PBE gives TiZr2N3 (P-3m1) a volume of the unit cell (6 atoms) of 67.86 Å³.